Simulation summary

1. FeCoGa (space group P-3m1): r²SCAN, quasi-harmonic to first order, at constant pressure, with the electrons' part, if any constant-pressure heat capacity C_p at 300 K computed with the r2SCAN functional 72.0 J/(mol K)
2. CuGa2 alloyed with Fe at 1 of 7 Cu positions and Sb at 3 of 14 Ga positions: r²SCAN (remark: it fails the test of stability) relative formation volume -8.48 %, energy of formation ΔE_f 0.00895 eV/atom, energy with respect to the most stable combination of other phases 0.15 eV/atom
3. Ba5Au (space group Cm): r²SCAN ΔE_hull 29 meV/atom, atomization energy per atom 2.53 eV/atom, N(E_F) 0.51 per eV per atom, bare electronic specific heat coefficient γ 7.20 mJ/(mol K²), theoretical density 4.24 g/cm^3, formation energy per atom including spin-orbit coupling -0.259 eV/atom
4. ZrCd3 (space group Pm-3m): r²SCAN ΔE_hull 0.0 meV/atom, atomization energy per atom 2.36 eV/atom, N(E_F) 0.73 per eV per atom, bare electronic specific heat coefficient γ 6.88 mJ/(mol K²), theoretical density 8.42 g/cm^3